Calculated properties

formula & space group & method & total spin moment per formula unit [μB] \\
\hline
NiSeO4 & Cmcm & r²SCAN & 0.00 \\